First-principles data

With PET-MAD-S 1.6 (machine-learned potential), we obtain for Mg2Cd2Zn2Te5Se in C2 a unit cell volume (24 atoms) of 747.4 Å³.
Calculations on FeIr4Al3 in P4/mmm with DFT (PBEsol) yield a unit cell volume (Z = 1) of 106.5 Å³.
Calculations on O3-NaCrO2 in R-3m with HSE06 hybrid DFT yield a volume of the conventional unit cell (hexagonal axes) of 121.7 Å³ and a number of atoms in the cell of 12.
Calculations on In1 Pd7 in I4/mmm with revTPSS yield a unit cell volume of 240.6 Å³ and a number of atoms in the cell of 16.
Calculations on lithium thiogallate in I-42d with r2SCAN meta-GGA yield a volume of the conventional unit cell (16 atoms) of 318.9 Å³.
With r2SCAN+rVV10, we obtain for Cu2 Mo2 S5 in C2/m a cell volume V (Z = 2) of 298.6 Å³ and a volume per atom of 16.59 Å³.
Calculations on Ag2 Sb1 Sm5 in I4/mcm with r2SCAN+rVV10 yield a unit cell volume of 885.4 Å³, a number of atoms in the cell of 32 and a volume per atom of 27.67 Å³.
Calculations on Hf1 O6 Sn1 Zn2 in R3 with r2SCAN+rVV10 yield a volume of the conventional unit cell (hexagonal axes, Z = 3) of 340.9 Å³ and a volume per atom of 11.36 Å³.
Calculations on rhombohedral bismuth with DFT (PBEsol) yield a volume of the unit cell (hexagonal axes, 6 atoms) of 206.5 Å³.
Calculations on Ca2Zn5Al2 in P4/mmm with optPBE-vdW yield a unit cell volume of 185.9 Å³ and a number of atoms in the cell of 9.
With r2SCAN meta-GGA, we obtain for HgZnO2 in Cmmm a unit cell volume of 244.0 Å³ and a number of atoms in the cell of 16.
With GFN1-xTB (tight binding), we obtain for Ge3 Si5 in P3m1 a cell volume of 182.9 Å³, a number of formula units Z of 1 and a volume per atom of 22.86 Å³.
With PBE+D3(BJ), we obtain for Pt2 Se3 Te1 in P-3m1 a unit cell volume (12 atoms) of 249.1 Å³.
With r2SCAN meta-GGA, we obtain for TiRuFeAl in F-43m a unit cell volume of 211.9 Å³ and a number of atoms in the cell of 16.
Calculations on As4 Be1 Mg1 Pb2 in I-4 with HSE06 hybrid DFT yield a cell volume of 415.3 Å³ and a number of atoms in the cell of 16.
Calculations on B-tantalum pentoxide with HSE06 hybrid DFT yield a cell volume (28 atoms) of 336.3 Å³ and a volume per atom of 12.01 Å³.